First-principles data

r2SCAN+rVV10 gives KAuS in No. 63 a distance to the convex hull of 0.0 meV atom⁻¹, an E_coh of 3.45 eV per atom, a density of 5.65 g/cc and a formation energy with SOC of -0.831 eV per atom.
DFT-r2SCAN gives K₂Tl₂PtO₆ in No. 12 a distance to the convex hull of 0.0 meV atom⁻¹, an E_coh of 3.70 eV per atom, a density of 7.31 g/cc and a formation energy with SOC of -1.094 eV per atom.
DFT-r2SCAN gives Sr(OH)At in Pnma a distance to the convex hull of 0.0 meV atom⁻¹, a density of 5.51 g/cc and a formation energy with SOC of -1.881 eV per atom.
DFT-r2SCAN predicts that Ba₂YPuO₆ in No. 12 has a distance to the convex hull of 0.0 meV atom⁻¹, an E_coh of 6.22 eV per atom, a density of 7.18 g/cc and a formation energy with SOC of -3.411 eV per atom.
r2SCAN+U predicts that Ag₂CuCoF₆ in No. 14 has a distance to the convex hull of 15 meV atom⁻¹ and a density of 6.05 g/cc.
r2SCAN+U gives Ca2Fe3Sb(PO4)6 in R3 a distance to the convex hull of 9 meV atom⁻¹, a density of 3.35 g/cc and a formation energy with SOC of -2.442 eV per atom.
r2SCAN+rVV10 gives Cd₄TeS₃ in No. 160 a distance to the convex hull of 39 meV atom⁻¹, an E_coh of 2.81 eV per atom, a density of 5.14 g/cc and a formation energy with SOC of -0.677 eV per atom.
r2SCAN+rVV10 gives SbS8Cl3 in P-1 a distance to the convex hull of 0.0 meV atom⁻¹, an E_coh of 2.98 eV per atom, a density of 2.56 g/cc and a formation energy with SOC of -0.364 eV per atom.